Formula & Symmetry & Theory & Result \\
\hline
Hf2Be2I & P-6m2 & DFT (PBE) & volume of the unit cell (5 atoms) 88.10 Å³ \\
barium lanthanum niobium oxide Ba$_2$LaNbO$_6$ & P2$_1$/c & r2SCAN meta-GGA & unit-cell volume (Z = 2) 323.8 Å³ \\
europium copper oxide EuCuO$_2$ & R-3m & DFT (PBE) & conventional cell volume (hexagonal axes, Z = 3) 202.3 Å³; volume per atom 16.86 Å³ \\
B2 In1 O6 Tl1 & R-3 & HSE06 hybrid DFT & unit-cell volume (hexagonal axes, Z = 3) 328.5 Å³; volume per atom 10.95 Å³ \\
Al3 As3 In2 N2 & R3m & optB88-vdW & volume of the unit cell (hexagonal axes, 30 atoms) 608.4 Å³; volume per atom 20.28 Å³ \\
Ga7Ti8SbF48 & P-1 & r²SCAN+U & volume of the unit cell 819.2 Å³; number of atoms in the cell 64; volume per atom 12.80 Å³ \\
intermetallic Nb$_3$Au & Cmmm & r2SCAN meta-GGA & unit cell volume (Z = 2) 141.7 Å³ \\
chalcopyrite copper indium disulfide & - & DFT (PBE) & unit cell volume (16 atoms) 348.0 Å³; volume per atom 21.75 Å³ \\
Ge1 Se6 Si1 Sn1 & P2 & DFT (PBEsol) & unit cell volume (9 atoms) 317.9 Å³; volume per atom 35.32 Å³ \\
SnGe3S6Se2 & R-3m & DFT (PBE) & cell volume V (hexagonal axes) 805.2 Å³; number of atoms in the cell 36 \\
magnesium cadmium mercury telluride MgCd$_2$Hg$_2$Te$_5$ & R3m & DFT (PBEsol) & unit cell volume (hexagonal axes) 1024 Å³; number of formula units Z 3 \\
B1 Cu1 S2 & I-42d & r2SCAN meta-GGA & cell volume V (16 atoms) 225.0 Å³; volume per atom 14.06 Å³ \\
lithium gallium thorium chloride LiGaThCl$_6$ & P-31c & r²SCAN+rVV10 & volume of the conventional unit cell (18 atoms) 503.5 Å³ \\
intermetallic Ca$_2$Zn$_3$In & Fmmm & r2SCAN meta-GGA & cell volume V (48 atoms) 1088 Å³; volume per atom 22.67 Å³ \\
In4 P1 Sb3 & P-43m & DFT (PBEsol) & unit-cell volume 257.4 Å³; number of formula units Z 1; volume per atom 32.17 Å³ \\
AcNiRhO6 & P312 & r²SCAN+U & volume of the conventional unit cell 118.1 Å³; number of atoms in the cell 9 \\